DFT results

Within optPBE-vdW, H2AlCoO4 (Cm) is found to have an energy of mixing from HCoO2 and HAlO2 in the Cmc21 structure of 2.005 meV/atom.